Simulation summary

r2SCAN+rVV10 run on trigonal Ag2F(10-10) deposited on rhombohedral BaTiO3(11-20) finished: shortest interatomic distance across the interface = 2.08 angstrom, interfacial dipole = -0.20 eV
r2SCAN+rVV10 run on bcc Li(110) deposited on rhombohedral MgAl2Se4(0001) finished: shortest interatomic distance across the interface = 2.59 angstrom, interfacial dipole = 0.11 eV